Computed values

We ran AM05 on W substituting for Nb in Li2TaNbO6 (R3) (1 in 4) (remark: doubtful) and found that its total spin moment m_s of the cell is 0.316 Bohr magnetons and its highest spin moment of any atom is 0.172 Bohr magnetons.